DFT results

Q: What does r²SCAN give for CsZnSbTeSe2 (No. 36)?
A: The unit cell volume is 789.6 Å³ and the number of atoms in the cell is 24.

Q: What does PET-OMat-S (machine-learned potential) give for Ag3P11 (Cm)?
A: The cell volume V (Z = 2) is 582.7 Å³ and the volume per atom is 20.81 Å³.

Q: What does PET-OMat-S (machine-learned potential) give for NbMo2Pt2Ga6 (No. 8)?
A: The unit-cell volume is 350.3 Å³ and the number of formula units Z is 2.

Q: What does LAK give for NbMoPt4Si6 (No. 6)?
A: The unit cell volume (Z = 1) is 184.3 Å³ and the volume per atom is 15.36 Å³.

Q: What does HISS give for CoCu5Al4 (No. 156) (remark: doubtful: the run may have ended in a false, metastable or unconverged electronic or spin state)?
A: The unit-cell volume (10 atoms) is 136.4 Å³.

Q: What does optPBE-vdW give for ZnAs2 (No. 164)?
A: The unit cell volume is 61.58 Å³ and the number of atoms in the cell is 3.

Q: What does HSE06 give for BaPdPb3 (No. 107)?
A: The volume of the unit cell (10 atoms) is 299.6 Å³.

Task: estimate the HSE06 result for BaTa2O6 (No. 12).
Answer: unit cell volume 282.7 Å³ and number of formula units Z 2

Task: estimate the r²SCAN result for LiIO4 (No. 14).
Answer: conventional cell volume (24 atoms) 345.8 Å³

Q: What does r²SCAN give for SrAlSiN3 (No. 9)?
A: The unit cell volume (24 atoms) is 292.8 Å³.

Task: estimate the r²SCAN result for Gd2Rh2Pd2P3 (No. 119).
Answer: unit cell volume (Z = 2) 311.0 Å³

Q: What does r2SCAN+rVV10 give for AuRhS2 (No. 166)?
A: The volume of the conventional unit cell (hexagonal axes, 12 atoms) is 224.6 Å³.

Task: estimate the SevenNet-l3i5 (machine-learned potential) result for CsLi3O2 (No. 164).
Answer: unit-cell volume 123.7 Å³ and number of formula units Z 1

Q: What does PET-OMat-S+D3(BJ) (machine-learned potential) give for Y2O3 (No. 60)?
A: The cell volume (Z = 4) is 280.7 Å³.

Task: estimate the r2SCAN+SOC result for Cd2Sn2SSe2Te (No. 25).
Answer: unit cell volume 206.2 Å³ and number of formula units Z 1

Q: What does SOGGA11 give for L10 MnNi?
A: The volume of the conventional unit cell (Z = 1) is 26.71 Å³.

Task: estimate the r2SCAN+rVV10 result for CdSiP2 (I-42d).
Answer: unit cell volume (Z = 4) 336.8 Å³

Q: What does r²SCAN give for TlBiO3 (Pbcm)?
A: The unit-cell volume is 356.8 Å³, the number of formula units Z is 4 and the volume per atom is 17.84 Å³.

Q: What does PBE give for PbZn5S6 (P3m1)?
A: The unit-cell volume is 265.6 Å³, the number of atoms in the cell is 12 and the volume per atom is 22.14 Å³.

Q: What does PBE give for Hf3NiSi4 (No. 6)?
A: The conventional cell volume is 131.3 Å³ and the number of formula units Z is 1.

Task: estimate the HSE06 result for Ti4W3Al (No. 47).
Answer: unit cell volume 127.4 Å³ and number of formula units Z 1

Q: What does r2SCAN+rVV10 give for RaCd2As2 (No. 62)?
A: The unit cell volume (20 atoms) is 553.2 Å³.

Task: estimate the PET-OMAD-S (machine-learned potential) result for Mg2PI (No. 156).
Answer: cell volume 118.1 Å³ and number of atoms in the cell 4

Q: What does SevenNet-l3i5+D3(BJ) (machine-learned potential) give for NaBa2Ta3O10 (No. 123)?
A: The unit cell volume (Z = 1) is 245.8 Å³.

Task: estimate the PBEsol result for face-centered cubic Pt.
Answer: cell volume V 60.07 Å³ and number of atoms in the cell 4

Q: What does r²SCAN give for LiBeAs (No. 129)?
A: The cell volume is 86.52 Å³ and the number of formula units Z is 2.

Q: What does optB86b-vdW give for PtSe (No. 166)?
A: The unit cell volume (hexagonal axes) is 237.9 Å³, the number of atoms in the cell is 12 and the volume per atom is 19.82 Å³.

Task: estimate the PBEsol result for Na2Ag2ThS4 (No. 12).
Answer: unit cell volume 398.5 Å³ and number of formula units Z 2

Task: estimate the r2SCAN+D4 result for Al2GaB6 (No. 166).
Answer: conventional cell volume (hexagonal axes) 234.2 Å³ and number of atoms in the cell 27

Task: estimate the N12 result for Li2SOH2 (No. 31).
Answer: unit cell volume (12 atoms) 129.2 Å³

Task: estimate the r²SCAN result for Re2Ni2Ir (No. 63).
Answer: unit-cell volume 258.0 Å³ and number of atoms in the cell 20

Task: estimate the r²SCAN result for Ga4As3N (No. 215).
Answer: unit cell volume (8 atoms) 155.2 Å³